First-principles data

La3ZnGaSe7 in #173, Se-site vacancy (V_Se), 6c site at fractional coordinates (0.09, 0.57, 0.73), growth optimized for forming this defect | r2SCAN+rVV10 with HSE06 band edges (remark: further charges may be stable) | defect formation energy at the valence band maximum (q = +2) -0.07 eV | defect formation energy at the valence band maximum (q = +1) 0.99 eV | defect formation energy at the valence band maximum (q = 0) 1.76 eV
La2YbH8 in #71 | r2SCAN | Yb local moment 0.13 μ_B
PbOsBr6 in #15 | r2SCAN+rVV10 | volume per atom 29 Å^3/atom
YNbNi in #59 | r2SCAN | EFG tensor eigenvalue V_zz for Y 8.61 ×10²¹ V/m² | asymmetry parameter of the electric field gradient at Y 0.00 | EFG tensor eigenvalue V_zz for Nb 5.36 ×10²¹ V/m² | asymmetry parameter of the electric field gradient at Nb 0.09 | magnitude of C_Q(Nb) 41.5 MHz | highest Nb NQR frequency 6.91 MHz
Pt7Al in #225, neutral Pt-site vacancy (V_Pt) (next to 12 Pt), 32-atom host supercell | HSE06 | DOS near E_F (about ±0.4 eV) 0.757 states/eV per atom
Ni2W(CN)8 in #140 | r2SCAN | electron effective mass m* 2.90 m_e
YCuSi in #194 | HSE06 | calculated band gap E_g 0.0 eV
BaAgZnSn2 in I-4m2 | r2SCAN | average interband contribution to Im(ε) in the 800–2500 nm range 16